First-principles data

1. YPdF5 [P-1, No. 2]: DFT (r2SCAN) B/G 1.45, speed of longitudinal sound waves 3.45 km/s, transverse elastic wave velocity vt 2.07 km/s, mean sound speed 2.29 km/s, TD 268 K, minimum lattice thermal conductivity 0.65 W m⁻¹ K⁻¹
2. PbSrPBr [R3m, No. 160], same cell size and shape as BaSrPBr: DSH calculated Eg (direct) 2.100 eV
3. In5Ga3Se8 [P3m1, No. 156]: rev-vdW-DF2 (remark: doubtful: the gap is so narrow that the bands may be inverted) electron effective mass m* 0.07 mₑ
4. Ba2SiS8O28 [P21/c]: DFT (r2SCAN) K0 19 GPa
5. BaYAu2 [P4/mmm, No. 123], same cell size and shape as BaCaAu2: DFT (PBEsol) calculated bandgap energy 0.00 eV
6. rh-In2O3: DFT (r2SCAN) In 5s orbital occupancy per atom 0.5, DOS-weighted average of E − E_VBM over occupied In 5s states -4.33 eV, In 5p orbital occupancy per atom 0.7, DOS-weighted average of E − E_VBM over occupied In 5p states -2.62 eV, O 2p orbital occupancy per atom 4.9, DOS-weighted average of E − E_VBM over occupied O 2p states -1.70 eV
7. Ti4CSb [C2/c, No. 15]: DFT (r2SCAN) Sb 5p orbital occupancy per atom 3.7, EF-referenced center of mass of the occupied Sb 5p partial DOS -3.82 eV
8. Hf4RuCu [P4/mmm, No. 123]: DFT (r2SCAN) rigidity modulus 67.7 GPa, Young's modulus of elasticity 175 GPa, Poisson's ratio 0.29, mass density 13.1 g/cm3, bulk modulus of elasticity 140 GPa, universal anisotropy index (5G_V/GR + KV/KR − 6) 0.15